DFT results

[HSE06+D3(BJ)] C12H12Br2Cl2AuN2 (P-1), +2.4% uniaxial strain along [100], other dimensions held: density of states N(E) averaged over approximately EF ± 0.4 eV = 0.091 states/eV per atom
[HSE06 hybrid DFT] ZrCrB (P4/nmm), neutral B interstitial, 24-atom cell: density of states N(E) averaged over approximately EF ± 0.4 eV = 0.331 states/eV per atom
[DFT (PBEsol)] TiTaSn₄ (I4/mcm), Nb(Ti), 1 in 4: density of states N(E) averaged over approximately EF ± 0.4 eV = 0.664 states/eV per atom
[BEEF-vdW] chrome carbide (Cmcm), Sb(Cr) (site 1 of 2), 1 in 18: density of states N(E) averaged over approximately EF ± 0.4 eV = 0.813 states/eV per atom
[r2SCAN+rVV10] corundum-type V2O3 (R-3c): density of states N(E) averaged over approximately EF ± 0.4 eV = 0.480 states/eV per atom, spin polarization P close to the Fermi level = 99.01 %, maximum site-projected spin moment = 1.657 μ_B [experiment: ordered moment 1.2 μB (for V)]
[r2SCAN-L] ZrPt₄Hg₃Au (Fmm2): density of states N(E) averaged over approximately EF ± 0.4 eV = 0.544 states/eV per atom
[HSE06+D3(BJ)] Hf₃ZrSe₆Te₂ (P2/m): density of states N(E) averaged over approximately EF ± 0.4 eV = 0.115 states/eV per atom
[DFT (PBEsol)] La₂Au₃Ga₅ (P4̄m2), V(Ga)⁰ (site 2 of 4), 30-atom cell: density of states N(E) averaged over approximately EF ± 0.4 eV = 0.492 states/eV per atom